| Compound | Space group | Method | Unit cell volume (Z = 1) [Å³] |
|---|---|---|---|
| Ba$_{24}$AuIn$_{16}$P$_{31}$ | P1, No. 1 | HSEsol | 2113 |